We ran PET-OMat-S+D3(BJ) (machine-learned potential) on rhombohedral ZnTiSb2 (R3m) and found that its volume of the unit cell (hexagonal axes, Z = 3) is 287.6 Å³.
We ran r2SCAN on triclinic CsHSO4 (P1) and found that its volume of the unit cell is 114.2 Å³, its number of atoms in the cell is 7 and its volume per atom is 16.31 Å³.
We ran r2SCAN+rVV10 on orthorhombic Cd3GaSb3 (C2221) and found that its unit cell volume (Z = 4) is 815.9 Å³.
When tetragonal Mo2RuRh3Si2 (I4mm) is calculated with PBEsol, the cell volume V is 213.3 Å³, the number of formula units Z is 2 and the volume per atom is 13.33 Å³.
We ran PBEsol on tetragonal LiHg2AlSe4 (I-42m) and found that its volume of the unit cell is 412.6 Å³ and its number of atoms in the cell is 16.
We ran HSE06+D3 on triclinic In(SeO4)(OH) (P-1) and found that its conventional cell volume is 208.8 Å³, its number of atoms in the cell is 16 and its volume per atom is 13.05 Å³.
When zinc-blende CuBr is calculated with MACE-MPA-0 (machine-learned potential), the cell volume V is 189.8 Å³ and the number of formula units Z is 4.
When Al2AsSb (P4/mmm) is calculated with PET-OMAD-S (machine-learned potential), the unit cell volume is 82.68 Å³ and the number of atoms in the cell is 4.
We ran r2SCAN on hexagonal ZrNi2Sn (P63/mmc) and found that its volume of the conventional unit cell is 126.7 Å³ and its number of atoms in the cell is 8.
When orthorhombic KCO2H (Cmcm) is calculated with SevenNet-l3i5 (machine-learned potential), the unit-cell volume is 296.5 Å³, the number of formula units Z is 4 and the volume per atom is 14.83 Å³.
We ran PBE on cubic Hf6Fe16Si7 (Fm-3m) and found that its volume of the conventional unit cell is 1474 Å³ and its number of formula units Z is 4.
We ran PBEsol on cubic LiAl3Cu12 (Im-3m) and found that its volume of the unit cell is 380.6 Å³, its number of formula units Z is 2 and its volume per atom is 11.89 Å³.